Computed values

crystal	space group	functional	unit-cell volume [Å³]	number of formula units Z
WRh$_2$Ni	I4/mmm, No. 139	AM05	104.5	2